vanadium ruthenium arsenide (V₂Ru₃As₂) (No. 160) by DFT-r2SCAN => elastic constant (C11) 339 GPa, elastic constant (C12) 163 GPa, elastic constant (C13) 142 GPa, elastic constant (C33) 290 GPa, elastic constant (C44) 58.4 GPa, elastic constant (C14) -5.3 GPa